## BiRuTa (F-43m)
LAK results
volume of the conventional unit cell: 256.3 Å³
number of atoms in the cell: 12

## ZrTl2Cl4IBr (Cm)
PET-OMat-S (machine-learned potential) results
volume of the conventional unit cell: 641.1 Å³
number of formula units Z: 2

## CuKRb2Cs2Sb2 (R-3m)
MACE-MPA-0 (machine-learned potential) results
volume of the conventional unit cell (hexagonal axes, Z = 3): 999.1 Å³

## ordered Cd0.25Zn0.75O (Pm)
GGA-PBE results
volume of the conventional unit cell (8 atoms): 107.7 Å³